Computed values

crystal & symmetry & functional & result \\
\hline
La$_{5}$C$_{2}$Br$_{9}$ & No. 62 & r²SCAN+rVV10 shifted to the HSE06 gap & RI (long-wavelength limit) 2.26; electronic dielectric constant 5.12; refractive index n (λ = 589 nm) 2.49; static electronic birefringence 0.150; birefringence (λ = 589 nm) 0.282; direct absorption onset at α = 1 μm⁻¹ 2.57 eV \\
CuZn$_{2}$IrO$_{6}$ & No. 14 & r²SCAN shifted to the HSE06 gap & RI (long-wavelength limit) 3.52; electronic dielectric constant 12.4; refractive index n (λ = 589 nm) 3.14; static electronic birefringence 0.794; birefringence (λ = 589 nm) 0.365; direct absorption onset at α = 1 μm⁻¹ 1.29 eV \\
Ba$_{2}$SrCu$_{2}$HgO$_{6}$ & No. 123 & r²SCAN shifted to the HSE06 gap & RI (long-wavelength limit) 2.30; electronic dielectric constant 5.28; refractive index n (λ = 589 nm) 2.67; static electronic birefringence 0.252; birefringence (λ = 589 nm) 0.656; direct absorption onset at α = 1 μm⁻¹ 2.60 eV \\
C10H16Cl5Cu3N4Se2 & C2/c & r²SCAN+rVV10 shifted to the HSE06 gap & RI (long-wavelength limit) 2.18; electronic dielectric constant 4.77; static electronic birefringence 0.743; birefringence (λ = 589 nm) 0.886; direct absorption onset at α = 1 μm⁻¹ 1.71 eV; calculated energy difference ΔE (absorption onset minus band gap) 0.03 eV \\
Cs$_{3}$Li$_{2}$PuBr$_{9}$ & No. 164 & r²SCAN+rVV10 shifted to the HSE06 gap & RI (long-wavelength limit) 1.88; electronic dielectric constant 3.52; refractive index n (λ = 589 nm) 1.97; static electronic birefringence 0.049; birefringence (λ = 589 nm) 0.201; direct absorption onset at α = 1 μm⁻¹ 1.82 eV \\
KAl$_{2}$O$_{2}$(PO$_{4}$) & No. 15 & r²SCAN shifted to the HSE06 gap & RI (long-wavelength limit) 1.57; electronic dielectric constant 2.46; refractive index n (λ = 589 nm) 1.58; static electronic birefringence 0.020; birefringence (λ = 589 nm) 0.021; V-number 82 \\
AgGaTeS & No. 9 & r²SCAN+rVV10 shifted to the HSE06 gap & RI (long-wavelength limit) 2.77; electronic dielectric constant 7.65; refractive index n (λ = 589 nm) 3.18; static electronic birefringence 0.095; birefringence (λ = 589 nm) 0.121; direct absorption onset at α = 1 μm⁻¹ 1.82 eV \\
Rb$_{2}$BaU$_{2}$O$_{7}$ & No. 139 & r²SCAN+U shifted to the HSE06 gap & RI (long-wavelength limit) 1.91; electronic dielectric constant 3.66; refractive index n (λ = 589 nm) 1.95; static electronic birefringence 0.056; birefringence (λ = 589 nm) 0.056; V-number 33 \\
KCeMnTe$_{3}$ & No. 63 & r²SCAN+rVV10 shifted to the HSE06 gap & RI (long-wavelength limit) 2.36; electronic dielectric constant 5.56; refractive index n (λ = 589 nm) 2.51; static electronic birefringence 0.146; birefringence (λ = 589 nm) 0.201; direct absorption onset at α = 1 μm⁻¹ 2.45 eV \\
Mg(N$_{3}$)$_{2}$·6H$_{2}$O & No. 69 & r²SCAN+rVV10 shifted to the HSE06 gap & RI (long-wavelength limit) 1.62; electronic dielectric constant 2.62; refractive index n (λ = 589 nm) 1.65; static electronic birefringence 0.373; birefringence (λ = 589 nm) 0.410; V-number 31 \\
La$_{13}$Gd$_{3}$O$_{24}$ & No. 1 & r²SCAN shifted to the HSE06 gap & RI (long-wavelength limit) 1.95; electronic dielectric constant 3.79; refractive index n (λ = 589 nm) 1.98; static electronic birefringence 0.001; birefringence (λ = 589 nm) 0.002; V-number 37 \\
C$_{15}$H$_{14}$BrN$_{3}$O$_{4}$ & No. 4 & r²SCAN+rVV10 shifted to the HSE06 gap & RI (long-wavelength limit) 1.80; electronic dielectric constant 3.22; refractive index n (λ = 589 nm) 1.85; static electronic birefringence 0.261; birefringence (λ = 589 nm) 0.291; V-number 18 \\
CaSn$_{4}$Se$_{5}$ & No. 71 & r²SCAN+rVV10 shifted to the HSE06 gap & RI (long-wavelength limit) 4.75; electronic dielectric constant 22.6; refractive index n (λ = 589 nm) 4.84; static electronic birefringence 0.837; birefringence (λ = 589 nm) 0.582; direct absorption onset at α = 1 μm⁻¹ 0.55 eV \\
C$_{18}$H$_{20}$MnN$_{4}$O$_{8}$ & No. 2 & r²SCAN+rVV10 shifted to the HSE06 gap & RI (long-wavelength limit) 1.76; electronic dielectric constant 3.10; refractive index n (λ = 589 nm) 2.33; static electronic birefringence 0.415; birefringence (λ = 589 nm) 1.642; direct absorption onset at α = 1 μm⁻¹ 2.11 eV \\
NaYI₄ & #10 & r²SCAN+rVV10 shifted to the HSE06 gap & RI (long-wavelength limit) 2.02; electronic dielectric constant 4.06; refractive index n (λ = 589 nm) 2.10; static electronic birefringence 0.058; birefringence (λ = 589 nm) 0.073; V-number 17 \\
Gd$_{3}$FeO$_{6}$ & No. 36 & r²SCAN+U shifted to the HSE06 gap & RI (long-wavelength limit) 2.02; electronic dielectric constant 4.09; refractive index n (λ = 589 nm) 2.07; static electronic birefringence 0.037; birefringence (λ = 589 nm) 0.042; V-number 32 \\